First-principles data

formula; space group; functional; result
Cd4Zn2S5Te; P3m1; PBEsol+D3; "volume of the conventional unit cell (Z = 1) 286.5 Å³; volume per atom 23.87 Å³"
chalcopyrite-type ZnSiP₂; -; PET-OMAD-S (machine-learned potential); unit cell volume (16 atoms) 299.5 Å³
LiCo6P4; P-6m2; DFT (PBE); "volume of the unit cell 123.1 Å³; number of atoms in the cell 11; volume per atom 11.19 Å³"
orthorhombic CaAu₇Zn₅ intermetallic; Imm2; r2SCAN meta-GGA; volume of the conventional unit cell (Z = 2) 443.8 Å³
monoclinic SnPb₂ZnSeTe₃; Pm; PET-MAD-S 1.6 (machine-learned potential); "cell volume 262.3 Å³; number of formula units Z 1"
tetragonal LaRh₄Sn₆ intermetallic; I-42m; DFT (PBEsol); unit-cell volume (22 atoms) 465.0 Å³
trigonal AlMo₂(BO₃)₃; P-3c1; r2SCAN+U; "unit-cell volume 281.4 Å³; number of formula units Z 2"
triclinic RbCdBiBrCl₅; P1; PET-OMAD-S (machine-learned potential); unit cell volume (Z = 1) 302.5 Å³
cubic Cu; Fm-3m; PET-OMat-S (machine-learned potential); "unit cell volume (4 atoms) 47.13 Å³; volume per atom 11.78 Å³"
TaN; P63/mmc; DFT (PBEsol); "volume of the conventional unit cell 41.75 Å³; number of formula units Z 2"
tetragonal Ti₂MnPt₂CoAl₂; P-4m2; N12; "volume of the unit cell 107.6 Å³; number of atoms in the cell 8; volume per atom 13.45 Å³"
tetragonal Ba₂SnRuO₆ (barium tin ruthenium oxide); P4/mmm; MACE-MPA-0 (machine-learned potential); "cell volume V (10 atoms) 141.1 Å³; volume per atom 14.11 Å³"
V5RuSi2; P-4m2; PET-OMat-S (machine-learned potential); "cell volume 103.8 Å³; number of atoms in the cell 8"
hexagonal TaNbC₂ (tantalum niobium carbide); P-6m2; PET-MAD-S 1.6 (machine-learned potential); "volume of the unit cell 52.34 Å³; number of formula units Z 1"
monoclinic NdGd(BO₃)₂; P2₁/m; r2SCAN meta-GGA; cell volume V (Z = 2) 228.2 Å³
orthorhombic Rb₂CaSnO₄ (rubidium calcium tin oxide); Pbcn; r2SCAN+rVV10; "cell volume 502.7 Å³; number of atoms in the cell 32"
trigonal Ga₃Al₃Te₂SeS₃; P31m; r2SCAN+rVV10; "unit cell volume 303.3 Å³; number of atoms in the cell 12"
orthorhombic Si₃Ge₅; Amm2; DFT (PBEsol); "volume of the conventional unit cell 369.3 Å³; number of atoms in the cell 16"
tetragonal W₇Nb intermetallic; P-4m2; DFT (PBE); "volume of the unit cell 132.1 Å³; number of formula units Z 1"
LaGe2BiO6; R-3m; PET-OMat-S (machine-learned potential); "unit cell volume (hexagonal axes, Z = 3) 565.9 Å³; volume per atom 18.86 Å³"
CsRu2S2; I4/mmm; r2SCAN meta-GGA; cell volume (10 atoms) 216.2 Å³
monoclinic InGa₅Al₂As₈ (indium gallium aluminum arsenide); Cm; DFT (PBEsol); cell volume (32 atoms) 748.6 Å³
Ag2BeSiTe4; I-42m; HSEsol; "unit cell volume (Z = 2) 436.5 Å³; volume per atom 27.28 Å³"
hexagonal CaPt₃AuB (calcium platinum gold boride); P6/mmm; r2SCAN meta-GGA; "cell volume V 199.7 Å³; number of atoms in the cell 12"
orthorhombic Hf₃Ti₂N₅ (hafnium titanium nitride); Immm; PET-OMat-S (machine-learned potential); "cell volume 218.6 Å³; number of atoms in the cell 20"
chalcopyrite AgGaS₂; -; r2SCAN meta-GGA; unit cell volume (16 atoms) 344.5 Å³
tetragonal SrMnSiTe₄; I-4; DFT (PBEsol); "unit cell volume 444.5 Å³; number of atoms in the cell 14; volume per atom 31.75 Å³"
tetragonal Fe₄PdPt₃ intermetallic; I4/mmm; r2SCAN meta-GGA; "cell volume 221.7 Å³; number of formula units Z 2; volume per atom 13.86 Å³"
α-quartz GeO₂; -; DFT (PBE); "unit cell volume 129.3 Å³; number of atoms in the cell 9"
trigonal Cd₅HgS₅Te; P3m1; DFT (PBEsol); "unit cell volume 314.2 Å³; number of atoms in the cell 12; volume per atom 26.18 Å³"
orthorhombic ZrTiSiGe; Pmmm; PET-MAD-S 1.6 (machine-learned potential); "volume of the conventional unit cell 68.03 Å³; number of formula units Z 1; volume per atom 17.01 Å³"
hexagonal AlB₂ (aluminum boride); P6/mmm; DFT (PBEsol); unit-cell volume (Z = 1) 25.42 Å³